1. gahnite (zinc aluminate): SevenNet-0 (machine-learned potential) conventional cell volume 546.9 Å³, number of atoms in the cell 56
2. Hf<sub>2</sub>RuAu (Fm-3m): optB88-vdW unit-cell volume 294.2 Å³, number of atoms in the cell 16
3. MnRhSi (P-62m): r2SCAN unit cell volume (9 atoms) 124.3 Å³, volume per atom 13.81 Å³
4. Sr<sub>4</sub>SnO<sub>6</sub> (R-3c): r2SCAN conventional cell volume (hexagonal axes, Z = 6) 1021 Å³
5. LaPdAl<sub>2</sub> (Cmcm): r2SCAN unit-cell volume 350.3 Å³, number of atoms in the cell 16
6. Hf<sub>2</sub>S<sub>3</sub> (C2/m): LDA unit cell volume 371.4 Å³, number of formula units Z 4, volume per atom 18.57 Å³
7. PbSnS<sub>3</sub> (R3m): PBE unit cell volume (hexagonal axes, Z = 3) 423.0 Å³, volume per atom 28.20 Å³
8. SrZnSbF (P4/nmm): PET-OMAD-S (machine-learned potential) unit cell volume (8 atoms) 169.0 Å³
9. Li<sub>2</sub>In<sub>3</sub> (P4/m): r2SCAN unit cell volume 211.9 Å³, number of atoms in the cell 10
10. ScNi<sub>3</sub>Si<sub>2</sub> (C2/m): r2SCAN unit cell volume (36 atoms) 468.0 Å³, volume per atom 13.00 Å³
11. CaSnTeO6 (P312): r2SCAN unit cell volume 121.0 Å³, number of formula units Z 1, volume per atom 13.44 Å³
12. LaYNi<sub>2</sub> (Pm): N12 unit-cell volume 83.49 Å³, number of formula units Z 1, volume per atom 20.87 Å³
13. VMoIrRh (Pmmm): WC conventional cell volume 55.86 Å³, number of formula units Z 1
14. cadmium sulfate (Cmcm): HSE06 conventional cell volume 322.8 Å³, number of atoms in the cell 24
15. tricalcium silicate (P-43m): MACE-MPA-0 (machine-learned potential) unit cell volume 126.0 Å³, number of atoms in the cell 9
16. BaIn (Cmcm): PBEsol unit cell volume (8 atoms) 305.0 Å³